Crystal & Space group & Theory & Remark & Total magnetization per formula unit [μB] \\
\hline
tetragonal CuNd2BaO5 & #127 & B3LYP & 4f moments left out & 1.00 \\
rhombohedral TcIn22Sc8MnS48 & #146 & r2SCAN & the magnetic order is undecided & 2.00 \\
hexagonal Pt5ScLu3 & #189 & PBE & - & 0.00 \\
CsMnI3 & P63/mmc & r2SCAN & - & 0.00 \\
trigonal PtBaRaCs & #156 & r2SCAN+rVV10 & - & 0.42 \\
Sc3MnGa3Ge2 & P-62m & r2SCAN & - & 0.00 \\
orthorhombic MnAg2Te2 & #72 & r2SCAN+rVV10 & - & 0.00 \\
tetragonal NbVO4 & #113 & LDA & other calculations of this phase find no net moment & 1.99 \\
monoclinic Sn2Zn2As3P & #5 & r2SCAN+rVV10 & - & 0.00 \\
trigonal Bi3TeBr7 & #143 & HSE06+D3 & - & 0.00 \\
La2ZnRhO6 & P21/c & r2SCAN & - & 1.0 \\
monoclinic VTi4C2N3 & #12 & r2SCAN & - & 0.00 \\